First-principles data

| compound | symmetry | theory | cell volume [Å³] | number of formula units Z |
|---|---|---|---|---|
| ZrTe₃ | P2₁/m | rev-vdW-DF2 | 232.8 | 2 |